Compound, Space group, Functional, Result
FeNb₈, I4/mmm, r²SCAN, E_f 0.03 eV atom⁻¹
Al₄InPt₃Y₂, P-4m2, r²SCAN, "ωp 4.77 eV; vF,rms 5.62 ×10⁵ m/s; product of electrical resistivity ρ and carrier mean free path λ 13.3 ×10⁻¹⁶ Ω m²; smallest principal plasma frequency 2.92 eV; largest principal plasma frequency 5.46 eV; figure of merit ρλ along the optimal transport axis 10.2 ×10⁻¹⁶ Ω m²"